Computed values

## NbAl4 in R-3m
r2SCAN results
resistivity from phonons at 300 K (in the basal plane): 11.80 μΩ cm
resistivity from phonons at 300 K (along c): 26.29 μΩ cm
electron-phonon coupling constant λ: 0.618
electrons' mean free path at 300 K: 7.149 nm

## ZrNi2Sn in P63/mmc, same cell size and shape as ZrNi2Al
PBEsol results
resistivity from phonons at 300 K (in the basal plane): 20.57 μΩ cm
resistivity from phonons at 300 K (along c): 61.60 μΩ cm
electron-phonon coupling constant λ: 0.319
electrons' mean free path at 300 K: 6.604 nm

## Y2Zn2Te in P-6m2
r2SCAN results
resistivity from phonons at 300 K (in the basal plane): 53.60 μΩ cm
resistivity from phonons at 300 K (along c): 151.1 μΩ cm
electron-phonon coupling constant λ: 0.434
electrons' mean free path at 300 K: 4.245 nm

## HfZr4MoN6 in P3m1
r2SCAN results
resistivity from phonons at 300 K (in the basal plane): 130.7 μΩ cm
resistivity from phonons at 300 K (along c): 140.4 μΩ cm
electron-phonon coupling constant λ: 0.924
electrons' mean free path at 300 K: 3.577 nm